Formula  Space group  Method  Remark  Result
Ti4GaSn  No. 12  hybrid DFT (HSE06)  -  volume of the conventional unit cell (12 atoms) 204.7 Å³; volume per atom 17.06 Å³
Sn3S2Te  No. 164  optPBE-vdW  -  unit-cell volume 335.9 Å³; number of formula units Z 2
fluorite-type SiO2  -  DFT (r2SCAN)  -  unit cell volume 93.03 Å³; number of formula units Z 4; volume per atom 7.753 Å³
Al2NP  R3m  DFT-LDA  -  cell volume V (hexagonal axes) 176.2 Å³; number of atoms in the cell 12
ThAs2  No. 62  DFT (r2SCAN)  -  unit-cell volume 291.2 Å³; number of formula units Z 4
AlB3N3P  No. 156  PBE+D3(BJ)  -  conventional cell volume (8 atoms) 87.44 Å³
Sc8Ru2ZnCd  No. 139  PET-OMat-S (machine-learned potential)  -  cell volume 503.2 Å³; number of formula units Z 2
rutile HfO2  -  DFT (PBE)  -  cell volume 76.14 Å³; number of formula units Z 2
BaPdInAl2  No. 107  SG4  -  volume of the conventional unit cell 232.0 Å³; number of atoms in the cell 10
δ′-Ti2N  I41/amd  DFT-LDA  -  cell volume (Z = 4) 144.5 Å³
Y4Ni3Pt  No. 123  MACE-MPA-0 (machine-learned potential)  -  unit cell volume 161.0 Å³; number of formula units Z 1
GaAlO3  No. 161  PW91  -  cell volume V (hexagonal axes) 282.8 Å³; number of atoms in the cell 30
Ti6Ga2N  No. 123  PET-OMAD-S (machine-learned potential)  -  unit-cell volume (9 atoms) 130.0 Å³
CsRbAuP  No. 40  DFT (PBEsol)  -  cell volume 510.4 Å³; number of atoms in the cell 16
Cu3GeO4  No. 8  rev-vdW-DF2  -  unit cell volume 179.3 Å³; number of atoms in the cell 16
Ga2AsPSe6Te2  No. 1  PET-MAD-S 1.6 (machine-learned potential)  doubtful: it relaxed to a cell whose proportions differ from the given one's by over 8%  conventional cell volume 346.9 Å³; number of formula units Z 1; volume per atom 28.91 Å³